DFT results

At the r2SCAN+rVV10 level, Nb5Se4(110) covered by YGe(111) shows a work of separation of 1.33 J/m², a shortest distance across of 2.79 Å and a contact potential of -0.01 eV. At the r2SCAN+rVV10 level, CuInSe2(110) covered by Bi2S3(100) shows a work of separation of 0.371 J/m², a shortest distance across of 2.29 Å and an interface dipole of -0.677 eV. At the r2SCAN+rVV10 level, CaMoO4(001) covered by rhombohedral LaAlO3(11-20), fit 2 shows a work of separation of 0.973 J/m², a shortest distance across of 1.92 Å and an interface dipole of 0.268 eV. At the r2SCAN+rVV10 level, Gd2Sn2O7(110) covered by TiO2(101) [I41/amd] shows a work of separation of 1.20 J/m², a shortest distance across of 1.93 Å and an interface dipole of 1.36 eV. At the r2SCAN+rVV10 level, YOF(0001) covered by NbAs(101) (remark: this method failed a lab check: work of separation) shows a work of separation of 0.62 J/m². According to r2SCAN+rVV10, CrB4(001) covered by Co2B(211) has a work of separation of 4.64 J/m², a shortest distance across of 1.75 Å and a contact potential of 0.23 eV. According to r2SCAN+rVV10, SiC2N4(111) covered by Na3Sb(0001) has a work of separation of 0.833 J/m², a shortest distance across of 2.41 Å and an interface dipole of -0.747 eV. At the r2SCAN+rVV10 level, TiSe(10-10) covered by Cr2AlC(0001) shows a work of separation of 3.03 J/m², a shortest distance across of 2.36 Å and a contact potential of 0.79 eV. According to r2SCAN+rVV10, tetragonal HfO2(100) covered by Rh2O3(001) has a work of separation of 1.64 J/m², a shortest distance across of 1.99 Å and an interface dipole of 1.20 eV. According to r2SCAN+rVV10, rhombohedral BaTiO3(11-20) covered by Pt5Se4(001) (remark: this method failed a lab check: work of separation) has a work of separation of 0.61 J/m². According to r2SCAN+rVV10, AgInTe2(001) covered by MgB4(101) has a work of separation of 1.51 J/m², a shortest distance across of 2.26 Å and an interface dipole of -2.40 eV. According to r2SCAN+rVV10, CaPtF6(01-12) covered by SrGeTeO6(0001) has a work of separation of 0.310 J/m², a shortest distance across of 2.64 Å and an interface dipole of -0.811 eV. At the r2SCAN+rVV10 level, Fm-3m Cu(111) on Pm-3m LaCd(110), fit 2 shows a work of separation of 2.45 J/m², a shortest distance across of 2.58 Å and a contact potential of 1.53 eV. According to r2SCAN+rVV10, Li2CN2(101) covered by Al(111) (remark: this method failed a lab check: work of separation) has a work of separation of 0.452 J/m². At the r2SCAN+rVV10 level, P-31m SrSb2O6(11-20) on Pnma YCrO3(110) shows a work of separation of 2.45 J/m², a shortest distance across of 1.93 Å and an interface dipole of 1.75 eV. According to r2SCAN+rVV10, BaZnO2(01-12) covered by ZnSe(110) has a work of separation of 1.17 J/m², a shortest distance across of 1.93 Å and an interface dipole of 1.06 eV. At the r2SCAN+rVV10 level, the ilmenite-structured ZnTiO3(0001)/Pd(111) interface (remark: this method failed a lab check: a work of adhesion's change between two substrates) shows a work of separation of 1.25 J/m², a work of adhesion (at most twice the metal's surface energy) of 1.25 J/m² and a contact angle of 110 degrees. According to r2SCAN+rVV10, Fm-3m MgS(100) on Ima2 Ca2Al2O5(110) has a work of separation of 0.981 J/m², a shortest distance across of 1.94 Å and an interface dipole of 0.294 eV. At the r2SCAN+rVV10 level, Pca21 ZrO2(110) on R-3c PrAlO3(11-20) shows a work of separation of 2.61 J/m², a shortest distance across of 1.87 Å and an interface dipole of -0.884 eV. At the r2SCAN+rVV10 level, Sc5Ge3(10-10) covered by tetragonal YSi2(001) shows a work of separation of 2.62 J/m², a shortest distance across of 2.36 Å and a contact potential of 1.32 eV. According to r2SCAN+rVV10, cubic CdSe(110) covered by RuB2(001) (remark: this method failed a lab check: work of separation) has a work of separation of 1.37 J/m². At the r2SCAN+rVV10 level, the B-terminated aluminium diboride-structured NbB2(0001)/NiAl(110) interface shows a work of separation of 3.35 J/m², a work of adhesion (at most twice the metal's surface energy) of 3.35 J/m², a contact angle of 47 degrees and a spacing of 1.76 Å. According to r2SCAN+rVV10, YAlO3(100) covered by RbI(110) has a work of separation of 0.752 J/m², a shortest distance across of 2.89 Å and an interface dipole of -0.667 eV. At the r2SCAN+rVV10 level, RbH(110) covered by SrY2O4(001) shows a work of separation of 0.671 J/m², a shortest distance across of 2.27 Å and an interface dipole of 1.26 eV. At the r2SCAN+rVV10 level, Ru(0001) covered by ScPt3(111), fit 2 shows a work of separation of 4.34 J/m², a shortest distance across of 2.55 Å and a contact potential of -0.199 eV. According to r2SCAN+rVV10, InSb(110) covered by La2SiO5(010) has a work of separation of 0.74 J/m², a shortest distance across of 2.19 Å and an interface dipole of -1.33 eV. At the r2SCAN+rVV10 level, AgAlS2(101) covered by In(101) (remark: this method failed a lab check: work of separation) shows a work of separation of 0.84 J/m². At the r2SCAN+rVV10 level, AlP(110) covered by hexagonal BN(0001) shows a work of separation of 0.26 J/m², a shortest distance across of 3.40 Å and an interface dipole of -0.25 eV. At the r2SCAN+rVV10 level, ε-GaSe(0001) covered by RbLaO2(0001) shows a work of separation of 0.224 J/m², a shortest distance across of 3.75 Å and an interface dipole of -2.21 eV. At the r2SCAN+rVV10 level, Sb2Te3(0001) covered by PtF4(100) shows a work of separation of 0.661 J/m², a shortest distance across of 2.59 Å and an interface dipole of 4.59 eV. According to r2SCAN+rVV10, Nb3B2(100) covered by CoSi(110) has a work of separation of 5.00 J/m², a shortest distance across of 2.00 Å and a contact potential of 1.64 eV. At the r2SCAN+rVV10 level, Fddd TiGe2(111) on C2/c GdNbO4(110), fit 2 (remark: this method failed a lab check: work of separation) shows a work of separation of 0.686 J/m².